Calculated properties

- ordered Zr0.75Ti0.25O2 (space group I-42m, #121), ε_biax = -0.8% in the (001) plane: GW (G0W0 from r²SCAN) calculated band gap 5.45 eV
- MgHf3Ir4 (space group R-3m): r2SCAN meta-GGA states at the Fermi level 0.66 per eV per atom
- Sr4SbNTe (space group Cmcm, #63): r²SCAN+rVV10 shifted to the HSE06 gap refractive index at long wavelengths 2.56, electronic permittivity 6.57, refractive index at 589 nm 3.00, birefringence at long wavelengths 0.053, birefringence at 589 nm 0.220, onset of direct absorption at 1 per μm 1.98 eV
- GaCoFeRu (space group P-42m, #111): DFT (PBEsol) density 9.743 g/cm³, mean distance to the nearest neighbour 2.493 Å, lattice constant a 5.799 Å, lattice constant c 5.790 Å